DFT results

## GaAl$_{4}$As$_{3}$Sb$_{2}$ [R3m]
r2SCAN results
unit cell volume (hexagonal axes): 759.7 Å³
number of atoms in the cell: 30

## NbSiC$_{2}$ [P6$_{3}$mc]
PET-OMAD-S (machine-learned potential) results
unit cell volume (8 atoms): 97.50 Å³

## BaSb$_{2}$O$_{6}$ [P$\bar{3}$1m]
HSE06 results
cell volume: 141.9 Å³
number of atoms in the cell: 9

## palladium nickel silicide Pd$_{2}$NiSi$_{2}$ [P3m1]
MACE-MPA-0 (machine-learned potential) results
cell volume (Z = 2): 155.4 Å³

## K2N2Cl [C2/m]
PBEsol results
volume of the conventional unit cell (10 atoms): 229.9 Å³
volume per atom: 22.99 Å³

## monoclinic TaS$_{3}$ [P2$_{1}$/m]
vdW-DF3-opt2 results
unit cell volume (Z = 6): 448.1 Å³

## titanium manganese oxide TiMn$_{2}$O$_{6}$ [P$\bar{3}$1m]
r2SCAN results
remark: not the ground state
conventional cell volume: 85.51 Å³
number of atoms in the cell: 9
volume per atom: 9.501 Å³

## K2Cu4S3 [C2/m]
r2SCAN results
unit cell volume: 675.7 Å³
number of atoms in the cell: 36

## CdHgC$_{4}$N$_{4}$Se$_{3}$S [P1]
r²SCANh results
volume of the unit cell: 315.9 Å³
number of atoms in the cell: 14

## SnGeC$_{4}$ [Cm]
r2SCAN results
volume of the unit cell: 144.3 Å³
number of formula units Z: 2

## Mg-Gd-Pt compound Mg$_{2}$GdPt$_{9}$ [R$\bar{3}$m]
PBEsol results
unit cell volume (hexagonal axes, 36 atoms): 623.9 Å³
volume per atom: 17.33 Å³

## lanthanum niobium oxide LaNb$_{2}$O$_{6}$ [Pmma]
r²SCANh results
volume of the conventional unit cell: 247.3 Å³
number of formula units Z: 2
volume per atom: 13.74 Å³

## C40 VSi2 [P6422]
AM05 results
volume of the conventional unit cell (9 atoms): 111.3 Å³
volume per atom: 12.37 Å³

## Cr-Hf-Pd compound CrHf$_{2}$Pd [Fm$\bar{3}$m]
LDA results
volume of the conventional unit cell: 258.2 Å³
number of atoms in the cell: 16
volume per atom: 16.13 Å³

## TiNbMo4 [F-43m]
PBEsol results
cell volume: 398.3 Å³
number of formula units Z: 4
volume per atom: 16.60 Å³

## lanthanum yttrium indium telluride La$_{2}$YIn$_{3}$Te$_{6}$ [C2/m]
PET-OMat-S (machine-learned potential) results
cell volume V (24 atoms): 877.6 Å³

## mercury cadmium selenide HgCdSe$_{2}$ [P3m1]
PBEsol results
unit cell volume: 114.2 Å³
number of formula units Z: 1

## NaOH [R$\bar{3}$]
PBE results
unit-cell volume (hexagonal axes, 54 atoms): 846.7 Å³
volume per atom: 15.68 Å³

## calcium vanadium boride CaV$_{2}$B$_{6}$ [Immm]
r2SCAN results
volume of the unit cell (Z = 2): 173.7 Å³
volume per atom: 9.650 Å³

## CsCl-type ScCu
PBEsol results
cell volume: 33.20 Å³
number of atoms in the cell: 2
volume per atom: 16.60 Å³

## TaNiAl [Amm2]
r2SCAN results
unit-cell volume: 333.8 Å³
number of formula units Z: 8
volume per atom: 13.91 Å³

## indium gallium aluminum phosphide In$_{2}$GaAlP$_{4}$ [R3m]
PBE+D3(BJ) results
unit-cell volume (hexagonal axes): 552.2 Å³
number of atoms in the cell: 24

## Sr3(AsO4)2 [R-3m]
r2SCAN results
unit cell volume (hexagonal axes): 542.5 Å³
number of atoms in the cell: 39

## LaHg3Al [I4mm]
r²SCAN+SOC results
unit cell volume: 238.2 Å³
number of formula units Z: 2